Zn2TeSe [I-42d, No. 122], Te antisite on the Zn site (TeZn), defect formation energy minimized over growth conditions by r²SCAN+rVV10 with HSE06 band edges → midgap formation energy 2.17 eV
La4Ga2Sn5 [P2/m] by linear response in PBEsol → electron-phonon coupling constant 0.27
NaH2PO4·H2O [Pna21] by r²SCAN → Vzz(Na) 0.57 ×10²¹ V/m², (Vxx − Vyy)/Vzz at the Na site 0.52, Na quadrupolar coupling constant CQ (absolute value) 1.43 MHz, highest-frequency Na NQR line 0.744 MHz, Vzz(P) -4.11 ×10²¹ V/m², (Vxx − Vyy)/Vzz at the P site 0.55
amorphous Si0.554C0.446:H (35 at.% H, ρ = 2.078 g/cm³) by r²SCAN+rVV10 (remark: a learned potential made the glass) → Cahill-Watson-Pohl minimum thermal conductivity at T = 300 K 1.5 W/(m K), high-temperature amorphous limit of thermal conductivity (Cahill–Pohl) 2.0 W/(m K), longitudinal wave velocity 7.87 km/s, shear sound velocity 4.82 km/s
Y2ScGaO6 [R-3] by DFT-LDA (remark: doubtful: it includes the strain energy of another functional's geometry) → formation energy from the elements -3.45 eV atom⁻¹
W3NiB3 [Cmcm, No. 63] by r²SCAN (remark: metallic, and in good metals electrons carry most of the heat) → B/G ratio 1.64, compressional wave velocity 6.55 km/s, shear-wave speed cs 3.80 km/s, mean acoustic wave velocity 4.22 km/s, characteristic Debye temperature Θ 578 K, κL,min 1.7 W/(m K)
δ3-molybdenum mononitride by r²SCAN (remark: In frozen waves, with the same functional and other k-points, the mode nearest to the one at 33i cm⁻¹ lies at 21, so that frequency is doubtful) → percent a-axis strain at 1% volumetric strain 0.40, percent change in lattice parameter c per 1% change in volume 0.21
Ba3HfF10 [Cmcm, No. 63], hole-type charge carriers by r²SCAN+SOC (remark: The holes are so heavy that they may hop rather than move in bands, which the calculation assumes) → S at carrier concentration 1e+18 cm⁻³ and T = 600 K 836 uV/K, S at carrier concentration 1e+19 cm⁻³ and T = 600 K 638 uV/K, S at carrier concentration 1e+20 cm⁻³ and T = 600 K 440 uV/K, S at carrier concentration 1e+21 cm⁻³ and T = 600 K 242 uV/K
interface between Ag3Sn and 3C-SiC (001) by r²SCAN with HSE06 band edges (remark: this method failed its lab check) → barrier height ΦBn 0.13 eV, barrier height ΦBp 2.09 eV
Y4AsTe2S [P2/m, No. 10] by r²SCAN+rVV10 → number of 4d electrons per yttrium atom in filled states 2.2, number of 4s electrons per arsenic atom in filled states 1.5, barycentre of the filled part of the As 4s band referenced to the Fermi energy -11.57 eV, number of 4p electrons per arsenic atom in filled states 3.9, barycentre of the filled part of the As 4p band referenced to the Fermi energy -3.49 eV, number of 5s electrons per tellurium atom in filled states 1.6
Zr3ZnO [Cmcm] by r²SCAN → ħΩ_p 3.5 eV, vF,rms 0.36 ×10⁶ m/s, N(EF) for both spins 0.60 per eV per atom, λ 0.50, electron–phonon transport coupling constant λtr 0.58, phonon energy ħω where cumulative λtr(ω) reaches λtr/2 17 meV
(11-20) BaAuSi surface [P-6m2, No. 187] by r²SCAN → work function φ 3.02 eV
NiVO4 [C2/c, No. 15] by r²SCAN → formation energy from the elements -1.86 eV atom⁻¹
(100) Cs3AuGe4 surface [Pmmn, No. 59], film 17.8 angstroms in thickness by HSE → calculated E_gap 0.76 eV
CdZn5STe5 [Cm, No. 8] by r²SCAN → average electron effective mass 0.15 m0
SmRu2Si2 [I4/mmm] by r²SCAN → CIE L* 74, CIE 1976 a* coordinate -4, b* 10, chroma in the CIE L*a*b* colour space 10
Sn3Ge4Te7 [Cm, No. 8], Sn-site Al (AlSn) (site 3 of 3), sublattice concentration 1/12 by HSE → calculated HOMO-LUMO gap 0.000 eV
LiTlSn2Br6 [R3, No. 146] by r²SCAN+rVV10 → E_hull 72 meV/atom, crystal binding energy relative to isolated atoms 2.96 eV atom⁻¹, D_calc 4.72 g cm⁻³, formation energy with SOC -0.958 eV atom⁻¹
LaPtAgAl5 [Imm2, No. 44] by r²SCAN → DOS at EF 0.29 per eV per atom
Zr2FeGa3 [Cm] by r²SCAN → cell volume per atom 17.1 A^3/atom
CaYPdZn [Amm2, No. 38] by r²SCAN → bare Drude plasma energy 3.77 eV, lowest bare plasma energy over all polarisations 3.60 eV, lowest-energy plasmon 11.48 eV, negative of the ratio of the real to the imaginary part of the permittivity at 633 nm 0.93, solar-weighted absorptance of an optically thick sample 33 %, light transmittance τv of a 10 nm layer 39 %
MgTaRu2 [Fm-3m, No. 225] by HSE → lowest zone-center optical phonon frequency (negative if imaginary) 153.2 1/cm
La2Ti4O11 [P63, No. 173] by r²SCAN → formation energy from the elements -3.48 eV atom⁻¹
FeNi6Ge [P4/mmm] by r²SCAN → normalized volume derivative of the magnetic moment, (V/M)(dM/dV) 0.61, bulk modulus 210 GPa